Simulation summary

Rh3H8 [Cmmm]; r2SCAN; net magnetic moment: 0.00 μB/formula unit
monoclinic Sr4Sn3VO12 [P2_1]; r2SCANh; net magnetic moment: 0.00 μB/formula unit
rhombohedral BiScTe3 [R3m]; rev-vdW-DF2; net magnetic moment: 0.00 μB/formula unit
tetragonal Nb2Ru3Ga [P4/mmm]; r2SCAN; net magnetic moment: 0.20 μB/formula unit
tetragonal CaRuO3 [I4/mcm]; LDA; net magnetic moment: 0.29 μB/formula unit
tetragonal HfCuSiAs [P4/nmm]; r2SCAN; net magnetic moment: 0.00 μB/formula unit
In4Al [I4/m]; r2SCAN+rVV10; net magnetic moment: 0.00 μB/formula unit
orthorhombic UAu2 [Cmmm]; r2SCAN-L; net magnetic moment: 0.00 μB/formula unit
trigonal KHf2Pt2BiSb2 [P3m1]; r2SCAN; net magnetic moment: 0.00 μB/formula unit
cubic Fe5Co3 [Im-3m]; PBEsol; net magnetic moment: 18.16 μB/formula unit
AgIn5S8 [F-43m]; r2SCAN+rVV10; net magnetic moment: 0.00 μB/formula unit
La2SnO [P4/nmm]; r2SCAN; net magnetic moment: 0.00 μB/formula unit
tetragonal Zr2VSi [I4/mmm]; r2SCAN; net magnetic moment: 0.00 μB/formula unit
orthorhombic Ti4Mo2HgIn [Pmmm]; r2SCAN; net magnetic moment: 0.00 μB/formula unit
trigonal Ni4Be5Si2 [P-3m1]; PBEsol; net magnetic moment: 0.00 μB/formula unit
Bi2HgI2 [R-3m]; vdW-DF3-opt2; net magnetic moment: 0.00 μB/formula unit
tetragonal IrNi8 [I4/mmm]; HSE06; net magnetic moment: 8.79 μB/formula unit
monoclinic Fe3Se2S4 [P2_1/c]; r2SCAN; net magnetic moment: 0.00 μB/formula unit
tetragonal LaYTiO5 [P4/mmm]; r2SCAN; net magnetic moment: 0.00 μB/formula unit
Li2CrO3 [C2/c]; PBE+U (remark: other calculations of this phase find no net moment); net magnetic moment: 2.00 μB/formula unit
tetragonal Co2AlB2 [P4/mbm]; r2SCAN; net magnetic moment: 0.00 μB/formula unit
tetragonal FeO [I-4m2]; r2SCAN+U; net magnetic moment: 0.00 μB/formula unit
trigonal Li4Zn5Si3 [P3m1]; r2SCAN+rVV10; net magnetic moment: 0.00 μB/formula unit
orthorhombic Fe3Co [Cmmm]; PBE; net magnetic moment: 9.23 μB/formula unit
monoclinic Tb2Mg3Ni3 [Cm]; r2SCAN (remark: 4f moments left out); net magnetic moment: 0.00 μB/formula unit
Au(AsF6)F [Imma]; r2SCAN; net magnetic moment: 0.00 μB/formula unit
monoclinic AgPdCrF6 [P2/m]; r2SCAN+U; net magnetic moment: 0.00 μB/formula unit
Ni3Cu [Pm-3m]; r2SCAN; net magnetic moment: 1.71 μB/formula unit
orthorhombic NaPdF3 [Pnma]; HSE06; net magnetic moment: 0.00 μB/formula unit
monoclinic Sc6Se2S3 [C2/m]; PBEsol; net magnetic moment: 0.00 μB/formula unit
orthorhombic Co4Al3Ge [Pmmm]; r2SCAN; net magnetic moment: 0.00 μB/formula unit
BiNbO4 [Pnna]; r2SCAN; net magnetic moment: 0.00 μB/formula unit